According to r2SCAN+U, BaWF6 in C2/m has an effective density of valence states at 300 K of 2.2e+21 per cm³ and a distance to the next valence band of its spin of 0.00 eV.
According to r2SCAN+U, sillenite Bi12CoO20 has an effective density of valence states at 300 K of 5.4e+19 per cm³, a distance to the next valence band of its spin of 0.00 eV and a distance to the valence top of the other spin of 0.24 eV.
At the r2SCAN level, O12Re2Tm5 in C2/m shows an effective density of valence states at 300 K of 2.9e+20 per cm³, a distance to the next valence band of its spin of 0.35 eV and a distance to the valence top of the other spin of 0.32 eV.
At the r2SCAN+U level, RbFePdF6 in P312 shows an effective density of valence states at 300 K of 1.1e+21 per cm³, a distance to the next valence band of its spin of 0.00 eV and a distance to the valence top of the other spin of 0.28 eV.
At the r2SCAN level, O6PuSbTl in Cm shows an effective density of valence states at 300 K of 4.3e+20 per cm³, a distance to the next valence band of its spin of 0.43 eV and a distance to the valence top of the other spin of 0.66 eV.
According to r2SCAN, Cs2NiO12Pu3 in R-3m has an effective density of valence states at 300 K of 4.5e+19 per cm³, a distance to the next valence band of its spin of 0.53 eV and a distance to the valence top of the other spin of 0.39 eV.
According to r2SCAN+U+rVV10, Cs2MnI2Br4 in I4/mmm has an effective density of valence states at 300 K of 1.2e+20 per cm³, a distance to the next valence band of its spin of 0.00 eV and a distance to the valence top of the other spin of 0.02 eV.
According to r2SCAN+U+rVV10, Br6LiMoNa in P-31c has an effective density of valence states at 300 K of 9e+19 per cm³, a distance to the next valence band of its spin of 0.00 eV and a distance to the valence top of the other spin of 0.38 eV.
At the r2SCAN level, K2RuBr2F4 in C2/m shows an effective density of valence states at 300 K of 1e+20 per cm³, a distance to the next valence band of its spin of 1.62 eV and a distance to the valence top of the other spin of 0.55 eV.
At the r2SCAN+U level, MgCrF6 in R-3 shows an effective density of valence states at 300 K of 1.6e+21 per cm³, a distance to the next valence band of its spin of 0.00 eV and a distance to the valence top of the other spin of 1.57 eV.
According to r2SCAN, LiO3PuRb in P21/m has an effective density of valence states at 300 K of 2.3e+20 per cm³, a distance to the next valence band of its spin of 0.22 eV and a distance to the valence top of the other spin of 2.14 eV.
According to r2SCAN, K2IrBr2F4 in C2/m has an effective density of valence states at 300 K of 9.8e+19 per cm³, a distance to the next valence band of its spin of 0.07 eV and a distance to the valence top of the other spin of 0.19 eV.
According to r2SCAN+U, barium cobalt arsenate in R-3 has an effective density of valence states at 300 K of 1.5e+21 per cm³, a distance to the next valence band of its spin of 0.29 eV and a distance to the valence top of the other spin of 0.26 eV.
According to r2SCAN+U, CoCrF6K in P-1 has an effective density of valence states at 300 K of 1.9e+21 per cm³, a distance to the next valence band of its spin of 0.14 eV and a distance to the valence top of the other spin of 0.01 eV.
According to r2SCAN+U, CaO9P2Ti2 in Pnma has an effective density of valence states at 300 K of 3.5e+20 per cm³ and a distance to the next valence band of its spin of 0.00 eV.
According to r2SCAN+rVV10, I4N2Rb5 in P2/m has an effective density of valence states at 300 K of 7.7e+20 per cm³.
According to r2SCAN+U, CaMg4O12V3 in Cc has an effective density of valence states at 300 K of 1.1e+21 per cm³, a distance to the next valence band of its spin of 0.00 eV and a distance to the valence top of the other spin of 2.21 eV.
At the r2SCAN+U+rVV10 level, Cl6CuRbV in C2 shows an effective density of valence states at 300 K of 5.8e+20 per cm³, a distance to the next valence band of its spin of 0.01 eV and a distance to the valence top of the other spin of 0.36 eV.
According to r2SCAN, CuLiO12V4 in C2 has an effective density of valence states at 300 K of 8.6e+19 per cm³, a distance to the next valence band of its spin of 0.14 eV and a distance to the valence top of the other spin of 0.14 eV.
At the r2SCAN+U level, CaV3O(PO4)3 in P21 shows an effective density of valence states at 300 K of 3.6e+20 per cm³, a distance to the next valence band of its spin of 0.13 eV and a distance to the valence top of the other spin of 2.09 eV.
According to r2SCAN+U, Cl6Li3Mo in P-31c has an effective density of valence states at 300 K of 6.1e+20 per cm³, a distance to the next valence band of its spin of 0.00 eV and a distance to the valence top of the other spin of 0.95 eV.
At the r2SCAN level, O5PPuRb in C2/c shows an effective density of valence states at 300 K of 8.1e+20 per cm³, a distance to the next valence band of its spin of 0.17 eV and a distance to the valence top of the other spin of 1.47 eV.
At the r2SCAN level, IrKO6Ru in P312 shows an effective density of valence states at 300 K of 5.4e+19 per cm³, a distance to the next valence band of its spin of 0.50 eV and a distance to the valence top of the other spin of 0.04 eV.
According to r2SCAN, Mg2MnS8Sc3 in C2/m has an effective density of valence states at 300 K of 3.7e+19 per cm³, a distance to the next valence band of its spin of 0.52 eV and a distance to the valence top of the other spin of 0.56 eV.
At the r2SCAN level, Cu3Ge4Na2O12 in P-1 shows an effective density of valence states at 300 K of 2.8e+20 per cm³, a distance to the next valence band of its spin of 0.23 eV and a distance to the valence top of the other spin of 0.29 eV.
At the r2SCAN+U level, Cl8Li2SnU in P-1 shows an effective density of valence states at 300 K of 1.6e+20 per cm³, a distance to the next valence band of its spin of 0.27 eV and a distance to the valence top of the other spin of 0.14 eV.
At the r2SCAN+U level, NiMn2SnO6 in P1 shows an effective density of valence states at 300 K of 1.2e+20 per cm³, a distance to the next valence band of its spin of 0.54 eV and a distance to the valence top of the other spin of 1.24 eV.
At the r2SCAN+U level, CrO24P6W3 in P1 shows an effective density of valence states at 300 K of 3.8e+20 per cm³, a distance to the next valence band of its spin of 0.10 eV and a distance to the valence top of the other spin of 0.92 eV.
At the r2SCAN+U+rVV10 level, Ag2MnCl6 in R-3 shows an effective density of valence states at 300 K of 2.3e+20 per cm³, a distance to the next valence band of its spin of 0.00 eV and a distance to the valence top of the other spin of 0.01 eV.
According to r2SCAN, CaVO(AsO4) in P21 has an effective density of valence states at 300 K of 2.5e+20 per cm³ and a distance to the next valence band of its spin of 0.00 eV.
At the r2SCAN+rVV10 level, AgPu2RbS4 in Cmcm shows an effective density of valence states at 300 K of 5.4e+18 per cm³, a distance to the next valence band of its spin of 0.23 eV and a distance to the valence top of the other spin of 1.37 eV.
At the r2SCAN level, KNaNpO3 in P21/m shows an effective density of valence states at 300 K of 6.9e+20 per cm³, a distance to the next valence band of its spin of 0.03 eV and a distance to the valence top of the other spin of 2.20 eV.